First-principles data

PET-OMAD-S (machine-learned potential) gives tetragonal CuTlSe2 (space group No. 115) a unit cell volume (Z = 1) of 100.5 Å³ and a volume per atom of 25.13 Å³.
SevenNet-l3i5 (machine-learned potential) predicts that cubic NbC has a unit cell volume of 91.46 Å³ and a number of formula units Z of 4.
LDA gives orthorhombic ordered Ba0.5Sr0.5CuGe3 (space group No. 38) a unit cell volume (20 atoms) of 389.7 Å³.
r²SCAN+SOC predicts that rhombohedral Mo2AuC (space group No. 166) has a unit cell volume (hexagonal axes, Z = 3) of 167.1 Å³.
PET-MAD-S 1.6 (machine-learned potential) predicts that rhombohedral NaSn2As2 (space group No. 166) has a unit cell volume (hexagonal axes) of 384.3 Å³ and a number of atoms in the cell of 15.
r²SCAN gives CsNa4LaO4 (space group P-3m1) a unit cell volume of 180.2 Å³ and a number of formula units Z of 1.
r²SCAN predicts that monoclinic LaScHfO5 (space group No. 12) has a unit cell volume (32 atoms) of 441.6 Å³.
MS0 predicts that post-perovskite MgGeO3 (space group No. 63) has a unit cell volume (20 atoms) of 181.5 Å³.